Simulation summary

DD-RSH-CAM predicts that the carbon vacancy in 2H-carborundum (P63mc, no. 186) (remark: further charges may be stable) has an emission linewidth at 300 K for hole capture by the +1 charge state of 0.43 eV.